- Ca2CuNSe (P4/mmm): r²SCAN static dielectric constant ε0 18
- Pt3Au2Ga8 (Cmmm): r²SCAN volume per atom 17 Å3/atom
- MgGa2TiO6 (R3): r²SCAN modulus of rigidity 89.7 GPa, E-modulus 235 GPa, Poisson's ratio ν 0.31, ρ_calc 5.15 g cm⁻³, modulus of hydrostatic compression 204 GPa, universal anisotropic index 0.43
- Ti3Ru3Ir2PtSn3 (Imm2): HSE06 calculated electronic band gap 0.0 eV
- Ag3Mg4F12 (Im-3): r²SCAN modulus of rigidity 39.4 GPa, E-modulus 103 GPa, Poisson's ratio ν 0.31, ρ_calc 4.61 g cm⁻³, modulus of hydrostatic compression 92.0 GPa, universal anisotropic index 0.00
- TmBi2O4I (P4/mmm), electron carriers: HSE06 max. power factor/τ (T = 300 K) 2.2 ×10¹⁰ W/(m K² s), max. power factor/τ (T = 600 K) 6.0 ×10¹⁰ W/(m K² s), max. power factor/τ (T = 900 K) 11 ×10¹⁰ W/(m K² s)
- HfZrN (P3m1), (11-20) surface, 11.3 Å film: r²SCAN+SOC electron work function 3.1 eV
- cubic Ti3Sb: PBEsol lowest zone-center optical phonon frequency (negative if imaginary) 97.62 cm-1